Calculations on Ag3Au8 (space group C2/m, No. 12) with PBEsol yield an enthalpy of formation of -0.05 eV per atom.
Calculations on AsSe2 (space group C2/m, No. 12) with rVV10 yield an enthalpy of formation of -0.05 eV per atom.
Calculations on Al3SnZn2 (space group P4/mmm, No. 123) with vdW-DF-cx (remark: doubtful: it includes the strain energy of another functional's geometry) yield an enthalpy of formation of 0.07 eV per atom.
Calculations on AgZn3InS5 (space group C2221) with r2SCAN yield an enthalpy of formation of -0.80 eV per atom.
Calculations on CdPb3Se2Te2 (space group R-3m, No. 166) with BEEF-vdW (remark: doubtful: it includes the strain energy of another functional's geometry) yield an enthalpy of formation of -0.45 eV per atom.
With r2SCAN, we obtain for Ba2PtRh3Sb4 (space group P-4m2, No. 115) an enthalpy of formation of -0.80 eV per atom.
Calculations on CrNiRb2S4 (space group Fddd, No. 70) with r2SCAN+rVV10 yield an enthalpy of formation of -1.01 eV per atom.
Calculations on PbS4Tl2Zr (space group C2/c, No. 15) with r2SCAN+rVV10 yield an enthalpy of formation of -1.06 eV per atom.
Calculations on SbTh (space group Pm-3m, No. 221) with r2SCAN yield an enthalpy of formation of -0.93 eV per atom.
With HSE06, we obtain for GaSiV2 (space group P63/mmc, No. 194) an enthalpy of formation of -0.07 eV per atom.
With r2SCAN, we obtain for Sn3Ti5 (space group P63/mcm, No. 193) an enthalpy of formation of -0.39 eV per atom.
Calculations on AlLuO8Ta2 (space group P2, No. 3) with MACE-MPA-0 (machine-learned potential) yield an enthalpy of formation of -3.25 eV per atom.
Calculations on C2Si2V3W (space group P3m1, No. 156) with PET-OMat-S (machine-learned potential) yield an enthalpy of formation of -0.43 eV per atom.
With r2SCAN+U, we obtain for HgIn2NpCl6 (space group R3) an enthalpy of formation of -1.41 eV per atom.
With r2SCAN+rVV10, we obtain for MgO4SnZn (space group Imma, No. 74) (remark: doubtful: it includes the strain energy of another functional's geometry) an enthalpy of formation of -2.19 eV per atom.
With r2SCAN, we obtain for Ca2Ga4NiPt3 (space group P-4m2, No. 115) an enthalpy of formation of -0.84 eV per atom.
Calculations on La12Ru6Sn (space group Im-3, No. 204) with r2SCAN yield an enthalpy of formation of -0.31 eV per atom.
With LAK, we obtain for ReSeTe (space group Pm, No. 6) (remark: doubtful: it includes the strain energy of another functional's geometry) an enthalpy of formation of 0.02 eV per atom.
Calculations on CaN (space group C2/m, No. 12) with r2SCAN yield an enthalpy of formation of -0.86 eV per atom.
Calculations on Ba6O8Th (space group Fm-3m, No. 225) with HSE06 yield an enthalpy of formation of -2.84 eV per atom.
Calculations on BaPd2Zn2 (space group Fddd, No. 70) with r2SCAN yield an enthalpy of formation of -0.55 eV per atom.
With LDA, we obtain for Br2I2Zr (space group C2/c, No. 15) (remark: doubtful: it includes the strain energy of another functional's geometry) an enthalpy of formation of -1.51 eV per atom.
With BEEF-vdW, we obtain for BeCu2S4Si (space group I-42m, No. 121) an enthalpy of formation of -0.63 eV per atom.
Calculations on FeGdGeO5 (space group Pbam, No. 55) with r2SCAN+U yield an enthalpy of formation of -2.50 eV per atom.
With r2SCAN, we obtain for Ag2CaCu9 (space group R-3m, No. 166) an enthalpy of formation of -0.04 eV per atom.
Calculations on CaPtIn2 (space group Cmcm) with r2SCAN yield an enthalpy of formation of -0.82 eV per atom.
Calculations on Ca3GeS5 (space group Pnma) with r2SCAN yield an enthalpy of formation of -1.68 eV per atom.
With r2SCAN, we obtain for Ba2ScPd4Sn3 (space group P-4m2) an enthalpy of formation of -0.77 eV per atom.
Calculations on Al3B5PSb7 (space group Pmm2, No. 25) with r2SCAN yield an enthalpy of formation of 0.22 eV per atom.
Calculations on Ag3Au (space group P63/mmc, No. 194) with PET-OMAD-S (machine-learned potential) yield an enthalpy of formation of -0.03 eV per atom.
Calculations on C14H14Cl2N2OZn (space group P-1, No. 2) with SevenNet-0 (machine-learned potential) (remark: doubtful: it includes the strain energy of another functional's geometry) yield an enthalpy of formation of -0.27 eV per atom.
Calculations on CoV5 (space group Cmmm, No. 65) with PBEsol yield an enthalpy of formation of -0.11 eV per atom.